First-principles data

At the PBEsol+DMFT level, VSnGe [P3112] shows an electronic heat capacity coefficient γ of 10.902 mJ/(mol K²).
At the PBEsol+DMFT level, Mo2Sn3Sb [Fmm2, no. 42] shows an electronic heat capacity coefficient γ of 8.466 mJ/(mol K²).
According to PBEsol+DMFT, palladium diselenide (PdSe2) [P63/mmc, no. 194] has an electronic heat capacity coefficient γ of 3.753 mJ/(mol K²).
According to PBEsol+DMFT, a (1 0 0)-oriented surface of TiVAs [P4/nmm, no. 129] (10.6 Å thick film) has an electronic heat capacity coefficient γ of 6.984 mJ/(mol K²).